Calculated properties

- Sr₂Pd₄InGa (C2/c): r²SCAN volume of the unit cell (32 atoms) 732.9 Å³